First-principles data

Ag3NbTe4 (P-43m) / r²SCAN+rVV10 / net spin moment: 0.00 μ_B/atom
tetragonal La2TiRh4Sb3 (P-4m2) / r²SCAN / net spin moment: 0.18 μ_B/atom